DFT results

| formula | symmetry | case | functional | result |
|---|---|---|---|---|
| Al2CaSe4 | R-3m | temperature: 300, bands: hse06, carriers: holes, doping: 19 | derived from HSE06+D3 and from r²SCAN's bands fitted to HSE06's (with spin-orbit coupling) | theoretical band gap with spin-orbit coupling 1.67 eV |
| TlInB2O6 | R-3 | temperature: 300, carriers: electrons, doping: 19 | r²SCAN's bands with HSE06's correction to the gap (with spin-orbit coupling) | theoretical band gap with spin-orbit coupling 3.28 eV |
| KPt3C7N7 | Ama2 | - | HSE06 | theoretical band gap with spin-orbit coupling 2.14 eV |
| AcRbS2 | P63/mmc | - | HSE06 | theoretical band gap with spin-orbit coupling 3.77 eV; energy above competing phases 6 meV/atom |